Simulation summary

compound & space group & method & remark & Weiss temperature θ$_{W}$ [K] \\
\hline
Rb$_{4}$NiSbCl$_{12}$ & Cmmm & r²SCAN+U+rVV10 & - & 93 \\
cobalt dioxide & C2/m & r²SCAN+U+rVV10 & - & -93 \\
briartite (Cu$_{2}$FeGeS$_{4}$) & - & r²SCAN & - & -80 \\
Zn$_{2}$CoPoO$_{6}$ & C2/c & r²SCAN+U & - & 2.6 \\
Nb$_{6}$FeAs$_{2}$ & P$\bar{6}$2m & r²SCAN & The state that began with all its spins parallel has lost its moments, and lies 15 meV per spin above this order in r2SCAN, which is far less than parallel spins do in the model. So its spins don't follow the model, and none of these values can be relied on & -166 \\
Cu$_{2}$FeGaO$_{4}$ & P$\bar{3}$m1 & r²SCAN+U & - & 2.5 \\
Cu2MgV2O8 & C2/m & r²SCAN+U & - & 9.5 \\
Al$_{2}$VCl$_{8}$ & C2/c & r²SCAN+U+rVV10 & - & -2.1 \\